We ran AFQMC on cohesion (against r2SCAN+rVV10) on Be2SiSe4 [#82] and found that its auxiliary-field quantum Monte Carlo correction to the cohesive energy is -0.10 eV/atom.
We ran AFQMC on cohesion (against r2SCAN) on Be2GeSiP4 [#82] and found that its auxiliary-field quantum Monte Carlo correction to the cohesive energy is 0.05 eV/atom.